DFT results

compound & symmetry & theory & result \\
\hline
orthorhombic dicobalt phosphide & - & PET-OMat-S (machine-learned potential) & unit-cell volume 128.5 Å³; number of formula units Z 4 \\
monoclinic InGa$_{2}$Al$_{3}$As$_{2}$P$_{4}$ & Cm, #8 & PBE+D4 & unit-cell volume 527.5 Å³; number of atoms in the cell 24; volume per atom 21.98 Å³ \\
monoclinic Rb$_{2}$OsRuF$_{12}$ (rubidium osmium ruthenium fluoride) & C2, #5 & PBEsol & unit-cell volume 662.9 Å³; number of atoms in the cell 32 \\
orthorhombic Ca$_{2}$RhO$_{3}$ (calcium rhodium oxide) & Immm, #71 & r2SCAN & unit-cell volume 155.3 Å³; number of formula units Z 2 \\
MgPb4Se4Te & I4mm & PET-OMat-S (machine-learned potential) & unit-cell volume (Z = 2) 597.1 Å³ \\
hexagonal ZrWSi (zirconium tungsten silicide) & P$\bar{6}$2m, #189 & LDA & unit-cell volume (Z = 3) 146.0 Å³; volume per atom 16.22 Å³ \\
tetragonal ordered Hg$_{0.75}$Zn$_{0.25}$Se & I$\bar{4}$2m, #121 & r2SCAN+rVV10 & unit-cell volume (16 atoms) 434.6 Å³; volume per atom 27.16 Å³ \\
NaAgCdSiTe4 & I-4 & r2SCAN & unit-cell volume (16 atoms) 532.5 Å³ \\
NaCl-type tin(II) sulfide & - & AM05 & unit-cell volume 190.9 Å³; number of atoms in the cell 8 \\
TaTiW2 & P2/m & HSE06 & unit-cell volume 65.55 Å³; number of atoms in the cell 4 \\
B19 TiNi & Pmma & HISS & unit-cell volume (Z = 2) 52.87 Å³ \\
orthorhombic LiBaBr$_{3}$ (lithium barium bromide) & Ama2, #40 & r2SCAN+rVV10 & unit-cell volume (Z = 4) 575.4 Å³ \\
cubic strontium chromium rhenium oxide & Fm$\bar{3}$m, #225 & MACE-MPA-0 (machine-learned potential) & unit-cell volume 497.6 Å³; number of atoms in the cell 40; volume per atom 12.44 Å³ \\
cubic WMnRuAl intermetallic & F$\bar{4}$3m, #216 & LDA & unit-cell volume 206.7 Å³; number of formula units Z 4; volume per atom 12.92 Å³ \\
ε-indium(II) selenide & - & PBE+D3(BJ) & unit-cell volume (8 atoms) 232.2 Å³; volume per atom 29.03 Å³ \\
monoclinic Li$_{3}$Ni$_{2}$SbO$_{6}$ & C2/m, #12 & LDA & unit-cell volume (Z = 2) 213.8 Å³ \\